praseodymium iron silicide (PrFeSi2) (space group No. 63) by DFT (r2SCAN) => E_hull 0.0 meV/atom, electronic DOS g(E_F) 0.38 per eV per atom, bare electronic specific heat coefficient γ 3.60 mJ/(mol K²), crystallographic density D_x 5.81 g/cm^3, net magnetic moment excluding 4f moments 0.00 μB per formula unit
La2IrPt3Sb4 (space group P-4m2) by DFT (r2SCAN) => E_hull 85 meV/atom, cohesive energy (E_coh) 5.11 eV/atom, electronic DOS g(E_F) 0.38 per eV per atom, bare electronic specific heat coefficient γ 9.0 mJ/(mol K²), crystallographic density D_x 11.23 g/cm^3, spin-orbit-corrected formation energy per atom -0.861 eV/atom
lanthanum technetium bromide (La2Tc2Br) (space group No. 194) by r²SCAN+rVV10 => E_hull 0.0 meV/atom, cohesive energy (E_coh) 5.39 eV/atom, electronic DOS g(E_F) 0.45 per eV per atom, bare electronic specific heat coefficient γ 5.30 mJ/(mol K²), crystallographic density D_x 7.01 g/cm^3
Hf-Co compound Hf2Co7 (space group No. 69) by DFT (r2SCAN) => E_hull 23 meV/atom, cohesive energy (E_coh) 5.29 eV/atom, electronic DOS g(E_F) 0.93 per eV per atom, bare electronic specific heat coefficient γ 19.62 mJ/(mol K²), crystallographic density D_x 11.05 g/cm^3, spin-orbit-corrected formation energy per atom -0.203 eV/atom
PuCuAsO (space group P4/nmm) by DFT (r2SCAN) => E_hull 0.0 meV/atom, cohesive energy (E_coh) 5.01 eV/atom, electronic DOS g(E_F) 0.72 per eV per atom, bare electronic specific heat coefficient γ 6.84 mJ/(mol K²), crystallographic density D_x 10.35 g/cm^3, spin-orbit-corrected formation energy per atom -1.804 eV/atom
yttrium aluminum selenide (Y6AlSe3) (space group No. 11) by r²SCAN+rVV10 => E_hull 84 meV/atom, cohesive energy (E_coh) 5.05 eV/atom, electronic DOS g(E_F) 0.53 per eV per atom, bare electronic specific heat coefficient γ 12.4 mJ/(mol K²), crystallographic density D_x 5.01 g/cm^3
Ag-Au-Zn compound AgAu4Zn15 (space group No. 123) by DFT (r2SCAN) => E_hull 51 meV/atom, cohesive energy (E_coh) 2.03 eV/atom, electronic DOS g(E_F) 0.23 per eV per atom, bare electronic specific heat coefficient γ 11.0 mJ/(mol K²), crystallographic density D_x 10.52 g/cm^3, spin-orbit-corrected formation energy per atom -0.110 eV/atom
Ba-Ga compound BaGa (space group No. 139) by DFT (r2SCAN) => E_hull 37 meV/atom, cohesive energy (E_coh) 2.89 eV/atom, electronic DOS g(E_F) 0.90 per eV per atom, bare electronic specific heat coefficient γ 4.24 mJ/(mol K²), crystallographic density D_x 5.36 g/cm^3